Calculated properties

crystal	symmetry	case	functional	remark	result
ZnBaTe2O7	#40	positive charge carriers (holes)	r2SCAN + spin-orbit coupling	-	Seebeck coefficient α for a doping density of 1e+18/cm³ at 900 K 756 uV/K; Seebeck coefficient α for a doping density of 1e+19/cm³ at 900 K 558 uV/K; Seebeck coefficient α for a doping density of 1e+20/cm³ at 900 K 360 uV/K; Seebeck coefficient α for a doping density of 1e+21/cm³ at 900 K 163 uV/K
RhGeS3	#11	-	r2SCAN+rVV10	-	stiffness matrix element C11 157 GPa; stiffness matrix element C12 46.1 GPa; stiffness matrix element C13 17.4 GPa; stiffness matrix element C22 157 GPa; stiffness matrix element C23 17.7 GPa; stiffness matrix element C33 50.5 GPa
B2 HfCo	Pm-3m	-	r2SCAN meta-GGA	-	maximum on-site magnetic moment 1.44 Bohr magnetons; magnetization 0.35 T; magnitude of the spin polarization at the Fermi level 63 %; min(E_non-FM) − E_FM 34 meV per magnetic atom
Bi2TiZr3Sb2	#156	-	PET-OMat-S (machine-learned potential)	-	G_VRH 34.84 GPa; modulus of elasticity (Hill average) 91.38 GPa; elastic stiffness constant C11 107.6 GPa; elastic stiffness constant C12 59.71 GPa; elastic stiffness constant C13 71.90 GPa; elastic stiffness constant C33 106.5 GPa
KCuTe	P63/mmc	(11-24) surface	r2SCAN meta-GGA	-	surface energy γ 0.3 J/m2
Rh3HfLa2As4	#115	-	r2SCAN meta-GGA	-	DOS(E_F) (with SOC) 0.28 per eV per atom
NiZrAs	#63	-	rev-vdW-DF2	-	electronic density of states near the Fermi level (within about 0.2 eV) 0.847 states/eV per atom
ZrSSe	R-3m	on the lattice of PtSSe	r2SCAN+D3(BJ)	-	lowest ω_opt(Γ) (< 0 if imaginary) 50.51 cm^-1
AlBaSi4O3N5	#36	T = 600 K	r2SCAN meta-GGA	-	lattice thermal conductivity κ_L of an individual 100 nm crystallite along the a axis 2.8 W m-1 K-1; lattice thermal conductivity κ_L of an individual 100 nm crystallite along the b axis 1.6 W m-1 K-1; κ_L ∥ c (within one 100 nm grain) 2.0 W m-1 K-1
LiRbSiF6	#149	-	r2SCAN meta-GGA	-	calculated band gap E_g 8.0 eV
C12H2AgBr2N4	P-1	holes	r2SCAN + spin-orbit coupling	The undoped crystal's own electrons and holes change the coefficient by 10 μV/K or more up to 10¹⁸ per cm³ at 300 K, up to 10²⁰ at 600 K and up to 10²⁰ at 900 K, and the second set's often at heavier doping and lower temperature too. Those values hang on the gap, and on giving electrons and holes the same relaxation time. r2SCAN usually makes a gap too narrow. HSE06 gives these bands a gap of 0.55 eV	peak τ-scaled power factor σS²/τ at 300 K 11 ×10¹⁰ W/(m K² s); peak τ-scaled power factor σS²/τ at 600 K 12 ×10¹⁰ W/(m K² s); peak τ-scaled power factor σS²/τ at 900 K 8.2 ×10¹⁰ W/(m K² s)
CuPt2Mg8	#12	-	r2SCAN meta-GGA	-	resistivity × MFP, worst axis 15.3 ×10⁻¹⁶ Ω m²
Bi2DyO4I	#123	T = 600 K	r2SCAN meta-GGA	-	lattice thermal conductivity κ_L of an individual 100 nm crystallite along the a axis 3.1 W m-1 K-1; lattice thermal conductivity κ_L of an individual 100 nm crystallite along the b axis 3.1 W m-1 K-1; κ_L ∥ c (within one 100 nm grain) 0.57 W m-1 K-1
MoNi3 contact to 4H-SiC(0001)	-	-	r2SCAN meta-GGA	-	interface energy E_int 1.58 J/m2
MnFe3PtPd	-	(110) film, about 8 Å thick (on the ordered crystal's own axes), with Ni for the outermost Mn	vdW-DF2	doubtful	vacuum work function 5.3 eV
LaCu5Si3	Cmcm	-	r2SCAN meta-GGA	-	interband part of Im ε(ω) at a photon energy of 3 eV 12; interband part of Im ε(ω) at a photon energy of 5 eV 8.8
C12H24B2F8Na5NdO21	#155	-	r2SCAN+rVV10	-	energy separation between the two highest valence bands 0.00 eV
C7H6P2	#4	-	GLLB-SC	doubtful	electron effective mass 3.50 m_0
Pt5BaSi12	#12	-	r2SCAN meta-GGA	-	orbital-resolved DOS at E_F for Ba 5d (eV⁻¹ per Ba atom) 0.24; orbital-resolved DOS at E_F for Pt 5d (eV⁻¹ per Pt atom) 0.095; orbital-resolved DOS at E_F for Si 3p (eV⁻¹ per Si atom) 0.15
amorphous Sn0.69Zn0.16Ga0.15O1.765	-	-	r2SCAN with HSE06's shift	a learned potential made the glass	index of refraction at 633 nm 2.050
rock-salt InP	Fm-3m	interstitial Mg	r2SCAN meta-GGA	-	partial atomic volume of a single added Mg atom 26.7 Å3; Mg-induced change in net cell magnetic moment (one atom added) 0.00 Bohr magnetons
C14H6K2O18Tb2	#2	-	r2SCAN+rVV10	-	B_0 36 GPa
Sr2Ba3Cl10	#166	-	HSE06 hybrid DFT	-	calculated band gap E_g 6.7 eV
Na2B2S5	Pnma	-	r2SCAN + spin-orbit coupling	-	E_g (r2SCAN+SOC) 2.91 eV
Chevrel-phase Mo6SrS8	-	-	r2SCAN meta-GGA	-	bare plasma frequency ω_pl 0.95 eV; v_F,rms 1.43 ×10⁵ m/s; product of electrical resistivity ρ and carrier mean free path λ 87.6 ×10⁻¹⁶ Ω m²; ħω_p,min 0.89 eV; maximum plasma energy ħω_p 1.06 eV; best-axis ρλ 75.3 ×10⁻¹⁶ Ω m²
TiTa4Mo	C2/m	-1.5% uniaxial strain along [100]	DFT (PBEsol)	-	calculated band gap E_g 0.0 eV
perovskite calcium zirconium sulfide	-	positive charge carriers (holes)	HSE06 + spin-orbit coupling	-	Seebeck coefficient α for a doping density of 1e+18/cm³ at 300 K 417 uV/K; Seebeck coefficient α for a doping density of 1e+19/cm³ at 300 K 229 uV/K; Seebeck coefficient α for a doping density of 1e+20/cm³ at 300 K 97 uV/K; Seebeck coefficient α for a doping density of 1e+21/cm³ at 300 K 56 uV/K
Be3MgO4	#186	-	r2SCAN meta-GGA	-	lattice thermal conductivity at 300 K, averaged over x, y and z 23.31 W m-1 K-1; in-plane (⊥ c) lattice thermal conductivity at 300 K 17.29 W m-1 K-1; c-axis lattice thermal conductivity at 300 K 35.34 W m-1 K-1; isotopically pure lattice thermal conductivity κ_pure at 300 K, averaged over x, y and z 23.63 W m-1 K-1
V3Tl2RbF12	#166	-	r2SCAN+U	-	average Bader volume per Rb atom 22.8 Å3; average Bader volume per Tl atom 33.4 Å3; average Bader volume per V atom 7.8 Å3; average Bader volume per F atom 14.9 Å3
SrFeF4	C2/c	-	r2SCAN+U	-	density-of-states mass of conduction electrons 0.91 m_0; conduction-band effective DOS at 300 K 2.2e+19 per cm³; CB1–CB2 separation within the CBM spin channel 0.13 eV; separation between the spin-up and spin-down conduction band minima 0.03 eV; m_h 43 m_0; hole density-of-states effective mass 20 m_0
SrCa3Te4	Cmmm	-	r2SCAN + spin-orbit coupling	-	undoped a-axis Seebeck coefficient at 900 K -235 uV/K; Seebeck tensor component S_bb at 900 K without doping -242 uV/K; thermoelectric power of the undoped crystal parallel to the c axis at 900 K -235 uV/K
LiAc2InS5	Cmc21	-	r2SCAN meta-GGA	-	In NQCC (absolute value) 51.9 MHz; highest NQR transition frequency for In 8.49 MHz